Simulation summary

monoclinic Zn3SbI3 (Pm, no. 6); HSE12; calculated band gap 2.12 eV